According to DFT (PBEsol), scheelite LuNbO4 [I41/a] has an average volume per atom of 11.7 Å³ per atom.

According to r2SCAN+SOC, Rh3Zn5 [#65] has an average volume per atom of 13.4 Å³ per atom.